KLiZrS3 in P21/m by r2SCAN shifted to the HSE06 gap => refractive index at 589 nm for light polarized at 22° to a 2.31, principal index of refraction at λ = 589 nm with vibration direction 40° from c 2.53, n$_{b}$(589 nm) 2.66